BaSr2Sc2O6 (space group I4/mmm), holes by HSE06 + spin-orbit coupling -> maximum S²σ/τ at 300 K 8.0 ×10¹⁰ W/(m K² s), maximum S²σ/τ at 600 K 22 ×10¹⁰ W/(m K² s), maximum S²σ/τ at 900 K 36 ×10¹⁰ W/(m K² s)